GdAl3C3 [P6_3/mmc, no. 194] by r2SCAN (remark: metallic, and in good metals electrons carry most of the heat) → bulk over shear modulus 1.16, longitudinal sound speed 8.29 km/s, transverse sound speed 5.24 km/s, mean sound speed 5.77 km/s, Debye temperature 737 K, minimum lattice thermal conductivity 1.9 W/(m K)
GaAs0.625Sb0.375/In0.6875Al0.3125As interface, strained to InP (001) by HSE06 + spin-orbit coupling → electron barrier from the first layer into the second -0.095 eV, hole barrier from the first layer into the second 0.462 eV, calculated first layer's gap 0.637 eV, calculated second layer's gap 1.003 eV
C18H10Cl2CuN4 [P-1] by r2SCAN+rVV10 → net moment 0.00 μB/atom
Sr2CuF6 [Pba2, no. 32] by r2SCAN → energy above hull 40 meV/atom, cohesive energy 4.83 eV/atom, density 4.34 g/cm³; vs experiment: Sr2CuF6 (P-4b2): density = 4.29 g/cm³ (powder, direct density measurement)